Task: estimate the r2SCAN result for Zn4P6ON12 (I-43m).
Answer: mean on site force constant (Zn) 140 N/m, mean on site force constant (P) 796 N/m, mean on site force constant (O) 137 N/m and mean on site force constant (N) 463 N/m

Task: estimate the r²SCAN+rVV10 result for In2AlAsP2 (P2).
Answer: density 4.46 g/cm³, energy above competing phases 17 meV/atom and cohesive energy 3.66 eV/atom